rhombohedral CoAuGe₂ in R3̄m, no. 166; r²SCAN; 4p-projected electron count per Ge site in the occupied bands: 2.7; centre of gravity of the occupied Ge 4p states with respect to the Fermi energy: -3.86 eV